Mg3TaRh4 (Pmmm, orthorhombic) by r²SCAN → resistivity × MFP, worst axis 23.4 ×10⁻¹⁶ Ω m²
Rb2TlCrF6 (Fm-3m, cubic) by r²SCAN+U → formation energy relative to the convex hull 18 meV per atom, density ρ 4.88 g cm⁻³, heat of formation with spin-orbit effects included -2.846 eV/atom
TiRh3Zn2 (Cmmm, orthorhombic), (132) face by r²SCAN+rVV10 → electron work function 4.64 eV
Sr3Ga3Ge2SbO14 (P321, trigonal) by r²SCAN (remark: signs depend on the cell's orientation) → piezoelectric modulus e11 -0.38 C/m², piezoelectric modulus e14 0.03 C/m²